Calculated properties

non-crystalline silicon aluminum oxynitride (Si0.62Al0.38O1.551N0.172) | r2SCAN+rVV10 (remark: a learned potential made the glass) | vibrational specific heat (harmonic, T = 100 K) 0.241 kJ/(kg K) | vibrational specific heat (harmonic, T = 150 K) 0.401 kJ/(kg K) | vibrational specific heat (harmonic, T = 200 K) 0.539 kJ/(kg K) | vibrational specific heat (harmonic, T = 250 K) 0.655 kJ/(kg K) | vibrational specific heat (harmonic, T = 300 K) 0.750 kJ/(kg K) | vibrational specific heat (harmonic, T = 400 K) 0.892 kJ/(kg K)
tetragonal Cu4AuCa2As3 (space group P-4m2), -1.2% biaxial strain parallel to (001) | r2SCAN meta-GGA | out-of-plane strain ε⊥ for the (001) orientation 1.264 %
TiTaWRu3 (space group P3m1) | SOGGA | near-Fermi-level density of states (DOS, window half-width ≈ 0.2 eV) 1.213 states/eV per atom
CsVTe3 (space group C2221), on the lattice of CsVSe3 | DFT (PBEsol) | lowest optical-branch frequency at the BZ center (negative for an imaginary mode) 38.36 1/cm
SmGaN (space group P4/nmm), neutral Ga vacancy, Ga-rich | r2SCAN meta-GGA | formation energy 0.58 eV
β-thallium tellurite, interstitial oxygen, Δμ at the growth limit of lowest defect ΔHf | r2SCAN+rVV10 with HSE06 band edges (remark: further charges may be stable) | E_form (EF at midgap) 1.12 eV
orthorhombic MgBaSe2 (space group Cmcm) | r2SCAN+rVV10 | average partial charge on barium by Bader partitioning 1.47 e | average partial charge on magnesium by Bader partitioning 1.65 e | average partial charge on selenium by Bader partitioning -1.56 e
rhombohedral MoKO2 (space group R-3m), double counting: following, kelvin: 600 | r2SCAN+DMFT at 600 K | minimum of the magnetic-ion character at the VBM and at the CBM (DMFT, 0 if gapless or if the gap is set by a wide band) 83 %
non-crystalline Te0.696Ga0.15Se0.104As0.05 | a learned potential | density ρ 5.391 g cm⁻³ | number density 29.188 atoms/nm³ | average coordination number 2.629
tetragonal NbCu2AgSe4 (space group P-42m), magnesium incorporated on the copper sublattice, Δμ at the growth limit of lowest defect ΔHf | r2SCAN+rVV10 with HSE06 band edges (remark: further charges may be stable) | formation energy E_f of the defect with charge +1 for a Fermi level at the top of the valence band 0.64 eV | formation energy E_f of the defect with charge 0 for a Fermi level at the top of the valence band 2.02 eV
tetragonal Ta2Ca3O8 (space group I41/a) | r2SCAN meta-GGA | static k value 18.2
triclinic Y2SrSi3O10 (space group P-1) | r2SCAN meta-GGA | shear modulus μ 50 GPa | E 129 GPa